Task: estimate the r2SCAN meta-GGA result for Ba₂Ti₂Fe₂As₄O (I4/mmm, No. 139).
Answer: net magnetization 0.00 μ_B/atom

Q: What does r2SCAN meta-GGA give for BaMgSiO₄ (P6₃, No. 173)?
A: The net magnetization is 0.00 μ_B/atom.

Task: estimate the r2SCAN meta-GGA result for Sr₂Mg₃Hg (R-3m, No. 166).
Answer: net magnetization 0.00 μ_B/atom

Q: What does DFT (PBEsol) give for Li₂PtP (F-43m, No. 216)?
A: The net magnetization is 0.00 μ_B/atom.

Task: estimate the r2SCAN+rVV10 result for Cs₃CoSe₃ (P-1, No. 2).
Answer: net magnetization 0.00 μ_B/atom

Q: What does r2SCAN meta-GGA give for LaRhN (P4/mmm)?
A: The net magnetization is 0.00 μ_B/atom.

Q: What does r2SCAN meta-GGA give for SrAc₂S₄ (Cc, No. 9)?
A: The net magnetization is 0.00 μ_B/atom.

Task: estimate the r2SCAN meta-GGA result for Rh₂Ge₃S₃ (R-3, No. 148).
Answer: net magnetization 0.00 μ_B/atom

Task: estimate the r2SCAN+U result for Rb₂MnF₅ (P4/mmm, No. 123).
Answer: net magnetization 0.00 μ_B/atom

Task: estimate the HSE06 hybrid DFT result for GaBN₂ (R-3m, No. 166).
Answer: net magnetization 0.00 μ_B/atom

Q: What does r2SCAN meta-GGA give for Na₃ScIr₂O₉ (P-3m1, No. 164)?
A: The net magnetization is 0.00 μ_B/atom.

Q: What does r2SCAN+rVV10 give for Hg₂GaTe₃I (P1, No. 1)?
A: The net magnetization is 0.00 μ_B/atom.

Q: What does DFT (PBEsol) give for LiLaTi2O6 (R3)?
A: The net magnetization is 0.00 μ_B/atom.

Task: estimate the DFT (PBE) result for Cs₂TlSn₂ (C2/c, No. 15).
Answer: net magnetization 0.00 μ_B/atom

Q: What does r2SCAN meta-GGA give for Li3SbS4 (Pmn21)?
A: The net magnetization is 0.00 μ_B/atom.

Q: What does r2SCAN meta-GGA give for K₃AgF₄ (Pm-3m, No. 221)?
A: The net magnetization is 0.00 μ_B/atom.

Q: What does r2SCAN+rVV10 give for Rh3Pt4Cu2 (C2/m)?
A: The net magnetization is 0.11 μ_B/atom.

Task: estimate the r2SCAN meta-GGA result for YScSn₆ (Fm-3m, No. 225).
Answer: net magnetization 0.00 μ_B/atom

Q: What does DFT (PBE) give for LaIrIn₂ (Cmcm, No. 63)?
A: The net magnetization is 0.00 μ_B/atom.

Q: What does r2SCAN meta-GGA give for LiOs₂Be₇Si₂ (P3m1, No. 156)?
A: The net magnetization is 0.00 μ_B/atom.

Q: What does r2SCAN+rVV10 give for BaUMoO₇ (Cmcm, No. 63)?
A: The net magnetization is 0.00 μ_B/atom.

Task: estimate the r2SCAN meta-GGA result for Pd₂InGa (P2₁/c, No. 14).
Answer: net magnetization 0.00 μ_B/atom

Task: estimate the r2SCAN+rVV10 result for SrYbHf₂O₆ (R3, No. 146).
Answer: net magnetization 0.00 μ_B/atom

Q: What does DFT (PBE) give for EuPt₃In₂ (P6/mmm, No. 191)?
A: The net magnetization is 1.15 μ_B/atom.